Simulation summary

Crystal, Symmetry, Theory, Remark, Result
tetragonal thallium indium telluride, -, r2SCAN, -, magnetic moment 0.00 μB per formula unit
cubic ZnCo4O8, #216, r2SCAN, -, magnetic moment 2.00 μB per formula unit
Ni2Al2O5, Pmma, r2SCAN+U, -, magnetic moment 0.00 μB/formula unit
tetragonal CrFe2Ni5, #139, PBEsol, doubtful, magnetic moment 5.27 μB/formula unit
orthorhombic Co2InAg3Al4, #38, PBEsol, another spin order may be lower, magnetic moment 0.79 μB per formula unit
rhombohedral lead indium tantalate (Pb2InTaO6), #146, r2SCAN, -, total magnetic moment 0.00 μB/formula unit
hexagonal BaCaPt8B2, #191, r2SCAN, -, magnetic moment 0.00 μB per formula unit
tetragonal lead monosulfide (PbS), #107, PBE, -, magnetic moment 0.00 μB/formula unit
rhombohedral MnFe2Al4, #166, PBEsol, another spin order may be lower, net moment per formula unit 5.03 μB
monoclinic Ca2GaSnN, #11, r2SCAN+rVV10, -, magnetic moment per formula unit 0.00 μB
Y2TiNbGe2, P-4m2, HSE06, -, net magnetic moment per f.u. 0.43 μ_B
tetragonal ThRu2Si2, #139, r2SCAN, -, total spin moment 0.00 μB per formula unit
rhombohedral MgZnPbMnO6, #146, PBEsol+SOC, another spin order may be lower, total magnetic moment 3.00 μB/formula unit
orthorhombic RbTlSnTeS2, #62, optB86b-vdW, -, total spin moment 0.00 μB/formula unit
cubic Mn6AlGaC2, #225, r2SCAN, another spin order may be lower, net moment per formula unit 16.57 μB
trigonal Ga4Cr2O9, #165, r2SCAN+U, -, net magnetic moment 0.00 μB per formula unit
In2BN, Pma2, r2SCAN+rVV10, -, net magnetic moment 0.00 μB per formula unit
monoclinic LiSr2Mg2ScN4, #11, r2SCAN, -, total spin moment per formula unit 0.00 μB
trigonal Fe2Mn, #164, HSE06, another spin order may be lower, magnetic moment 8.95 μB per formula unit
BaCo2Sn2, I4/mmm, r2SCAN, another spin order may be lower, net magnetic moment 3.00 μB/formula unit
hexagonal Na2Au, #191, r2SCAN, -, magnetic moment 0.00 μB/formula unit
NbCo3, Fmmm, r2SCAN+rVV10, another spin order may be lower, net magnetic moment per f.u. 2.97 μ_B
Ba3CoO5, I4/mcm, r2SCAN, -, net magnetic moment 0.00 μB/formula unit
monoclinic CrRuIr4, #12, r2SCAN, -, total magnetic moment per formula unit 0.00 μB